lithium ditungstate (Li2W2O7) (P-1, triclinic), vacancy on the lithium sublattice, site multiplicity 2, Wyckoff letter i, coordinates 0.31, 0.24, 0.4
functional: r2SCAN with HSE06 band edges
unpaired-electron count n_unp at a net charge of +1: 0.00
unpaired-electron count n_unp at a net charge of 0: 1
unpaired-electron count n_unp at a net charge of -1: 0.00

wurtzite aluminium antimonide, native antimony interstitial
functional: r2SCAN+rVV10 with HSE06 band edges
unpaired-electron count n_unp at a net charge of +1: 0.00
unpaired-electron count n_unp at a net charge of 0: 1
unpaired-electron count n_unp at a net charge of -1: 0.00